Calculated properties

orthorhombic NiCuAl [Cmcm], +2.4% biaxial strain in the (010) plane, other dimensions held by PBEsol (remark: without LO-TO splitting) -> top zone-centre optical mode 325 cm^-1
triclinic MnPO3F·2H2O [P-1] by r2SCAN+U+rVV10 (remark: without LO-TO splitting) -> top zone-centre optical mode 3652 cm^-1
TaRh6Au2 [Immm] by PET-MAD-S 1.6 (machine-learned potential) (remark: without LO-TO splitting) -> top zone-centre optical mode 216 cm^-1
Ta3Tl [P4/mmm], at 4.5 GPa by r²SCAN (remark: without LO-TO splitting) -> top zone-centre optical mode 189 cm^-1
tetragonal Ta7Pt [I4/mmm], -1.5% uniaxial strain along [100], other dimensions held by PET-MAD-S 1.6 (machine-learned potential) (remark: without LO-TO splitting) -> top zone-centre optical mode 173 cm^-1
triclinic CuZn3InS5 [P1] by r²SCAN (remark: without LO-TO splitting) -> top zone-centre optical mode 347 cm^-1
orthorhombic Pb2SrS3 [Immm] by PBEsol (remark: without LO-TO splitting) -> top zone-centre optical mode 216 cm^-1
monoclinic SrCd2Bi2 [C2/m], on the lattice of SrZn2Bi2 by PET-MAD-S 1.6 (machine-learned potential) (remark: without LO-TO splitting) -> top zone-centre optical mode 135 cm^-1
GeSn2S4Se2 [C2/m] by PET-MAD-S 1.6+D3(BJ) (machine-learned potential) (remark: without LO-TO splitting) -> top zone-centre optical mode 345 cm^-1
monoclinic CdNiP2O7 [C2] by r2SCAN+U (remark: without LO-TO splitting) -> top zone-centre optical mode 1120 cm^-1
TlMgGaI2Br4 [C2], on the lattice of TlMgInI2Br4 by PBEsol (remark: without LO-TO splitting) -> top zone-centre optical mode 229 cm^-1
trigonal BaGeTeO6 [P312] by r²SCAN (remark: without LO-TO splitting) -> top zone-centre optical mode 712 cm^-1